Cu₆Sn in R-3m
functional: r2SCAN meta-GGA
conventional cell volume (hexagonal axes, Z = 3): 273.6 Å³

BaAg₂SnS₂Se₂ in C2
functional: r2SCAN meta-GGA
unit-cell volume (Z = 2): 431.8 Å³
volume per atom: 26.99 Å³

Ba₂TlNbO₆ in I4/m
functional: rVV10
volume of the conventional unit cell: 311.7 Å³
number of atoms in the cell: 20

K2Cd(N3)4 in I-42m
functional: r2SCAN meta-GGA
unit cell volume (30 atoms): 899.1 Å³